Computed values

Y₆HfS₈ in #225; r2SCAN meta-GGA; elastic constant (C11) 216 GPa; elastic constant (C12) 25.5 GPa; elastic constant (C44) 34.8 GPa